Simulation summary

According to HSE06, orthorhombic Si2O3(SO4) (C2221, orthorhombic) has a volume of the conventional unit cell (40 atoms) of 592.4 Å³.

According to PET-MAD-S 1.6 (machine-learned potential), rhombohedral KNaSe6At2 (R3, rhombohedral) has a volume of the unit cell (hexagonal axes) of 1199 Å³ and a number of atoms in the cell of 30.

At the PBE+D3(BJ) level, hexagonal titanium disulfide (P63/mmc, hexagonal) shows a volume of the unit cell (Z = 2) of 109.9 Å³.

According to PBE+D3(BJ), trigonal In4TeSe2S (P3m1, trigonal) has a cell volume V (8 atoms) of 239.0 Å³ and a volume per atom of 29.88 Å³.

According to r²SCAN, tetragonal Zr2Ge (I4/mcm, tetragonal) has a cell volume of 240.4 Å³, a number of formula units Z of 4 and a volume per atom of 20.04 Å³.

According to HSE06, B1 zinc sulfide has a unit cell volume (8 atoms) of 131.0 Å³ and a volume per atom of 16.38 Å³.

At the r²SCAN level, orthorhombic Li4IrGe (Immm, orthorhombic) shows a unit cell volume of 163.0 Å³ and a number of formula units Z of 2.

According to PBE, TiVSi2 (Pmm2) has a cell volume V (Z = 1) of 56.35 Å³.

According to HSE06, Ba2SrBr6 (P-62m) has a unit cell volume of 294.9 Å³ and a number of atoms in the cell of 9.

According to r²SCAN, rhombohedral KTiO2 (R-3m, rhombohedral) has a cell volume V (hexagonal axes) of 151.0 Å³ and a number of atoms in the cell of 12.

According to SevenNet-0 (machine-learned potential), trigonal KLiPdF6 (P312, trigonal) has a unit-cell volume of 141.7 Å³ and a number of atoms in the cell of 9.

According to r²SCAN, orthorhombic CaMg2La (Immm, orthorhombic) has a cell volume V of 251.6 Å³, a number of formula units Z of 2 and a volume per atom of 31.46 Å³.

At the r²SCAN level, AlLaPt (P4/nmm) shows a volume of the conventional unit cell of 133.0 Å³, a number of atoms in the cell of 6 and a volume per atom of 22.17 Å³.

At the r²SCAN level, PdPt2In6 (P-3m1) shows a unit cell volume (9 atoms) of 196.7 Å³.

According to AM05, tetragonal CsNaOsO4 (I-4, tetragonal) has a unit cell volume (Z = 2) of 336.8 Å³.

According to r²SCAN, In2HfO5 (Cmcm) has a cell volume (32 atoms) of 457.0 Å³.